Simulation summary

With r²SCAN+rVV10 and r²SCAN, we obtain for In₅Ba₂As₅ [Pnma] an electron Frohlich coupling of 0.486, an electron polaron binding of 9.4 meV, an electron polaron mass of 0.29 m_e, a hole Frohlich coupling of 0.796, a hole polaron binding of 16 meV and a mean longitudinal polar phonon of 20 meV.